At the HSE06 level, MgScInAl (space group Pmmm) shows a frequency of the lowest Γ-point optical mode (negative values denote imaginary frequencies) of 141.5 1/cm. According to MACE-MPA-0 (machine-learned potential), TiIrCuAl (space group F$\bar{4}$3m) has a frequency of the lowest Γ-point optical mode (negative values denote imaginary frequencies) of 100.4 1/cm. At the LDA level, AgBi$_3$S$_6$ (space group P$\bar{1}$) shows a frequency of the lowest Γ-point optical mode (negative values denote imaginary frequencies) of 28.29 1/cm. At the PET-OMat-S (machine-learned potential) level, NaAlSiSe4 (space group I-4) (on the lattice of AgAlSiSe4) shows a frequency of the lowest Γ-point optical mode (negative values denote imaginary frequencies) of 57.01 1/cm. At the PET-OMat-S (machine-learned potential) level, MnWF$_6$ (space group R$\bar{3}$) shows a frequency of the lowest Γ-point optical mode (negative values denote imaginary frequencies) of 61.82 1/cm. At the LDA level, NaBC (space group P6$_3$/mmc) (+1.5% biaxial strain in the (0001) plane) shows a frequency of the lowest Γ-point optical mode (negative values denote imaginary frequencies) of 161.0 1/cm. At the PET-MAD-S 1.6 (machine-learned potential) level, Ti$_2$Cr (space group Cmcm) shows a frequency of the lowest Γ-point optical mode (negative values denote imaginary frequencies) of 126.1 1/cm. According to HSE06, MgRh2NiC (space group P4/mmm) (-0.8% biaxial strain in the (110) plane) has a frequency of the lowest Γ-point optical mode (negative values denote imaginary frequencies) of 120.0 1/cm.